Simulation summary

At the r2SCAN meta-GGA level, GaZr2NS2 [P-3m1] shows a conventional cell volume of 103.2 Å³ and a number of atoms in the cell of 6.

According to DFT (PBE), wurtzite cadmium sulfide has a conventional cell volume of 106.2 Å³ and a number of formula units Z of 2.

According to r2SCAN meta-GGA, LuScC [R3] has a conventional cell volume (hexagonal axes, Z = 21) of 1200 Å³ and a volume per atom of 19.04 Å³.

At the r2SCAN meta-GGA level, Lu17Al15O48 [R-3] shows a conventional cell volume (hexagonal axes) of 2736 Å³, a number of atoms in the cell of 240 and a volume per atom of 11.40 Å³.